DFT-r2SCAN run on intermetallic Rh2Pt9Cu [#123] finished: formation energy = -0.05 eV/atom
r2SCAN+rVV10 run on Cs3Ba2NpS6 (cesium barium neptunium sulfide) [#12] finished: formation energy = -1.86 eV/atom
revTPSS run on Sm2Ti2O5S2 [#139] finished: formation energy = -2.96 eV/atom
DFT-r2SCAN run on intermetallic NiPd2Sn4 [#166] finished: formation energy = -0.31 eV/atom
PET-OMat-S (machine-learned potential) run on L21 LuCu2In finished: formation energy = -0.32 eV/atom
r2SCAN+rVV10 run on C11H12O5 [Cc] finished: formation energy = -0.33 eV/atom
DFT-r2SCAN run on CeTbSe3 (cerium terbium selenide) [#70] finished: formation energy = -2.17 eV/atom
DFT-r2SCAN run on KIn(SeO4)2 [R-3] finished: formation energy = -1.21 eV/atom
DFT-r2SCAN run on Sr3CdPtO6 (strontium cadmium platinum oxide) [#167] finished: formation energy = -2.21 eV/atom
DFT-r2SCAN run on Ni26IrPt4AuGe30BAs [#6] finished: formation energy = -0.26 eV/atom
DFT-r2SCAN run on YMg4Ir [Pmma] finished: formation energy = -0.32 eV/atom
DFT-r2SCAN run on NaIn3 [Pnma] finished: formation energy = -0.20 eV/atom
r2SCAN+rVV10 run on BiClF2 [P21/m] finished: formation energy = -2.18 eV/atom
DFT-r2SCAN run on Ba8PtAs2 (barium platinum arsenide) [#12] finished: formation energy = -0.75 eV/atom
r2SCAN+U run on BaLa8CoSi6O26 [#1] finished: formation energy = -3.51 eV/atom
DFT-r2SCAN run on Ba2MnCo3Sb4 (barium manganese cobalt antimonide) [#21] (remark: doubtful: it relaxed to a cell whose proportions differ from the given one's by over 8%) finished: formation energy = -0.42 eV/atom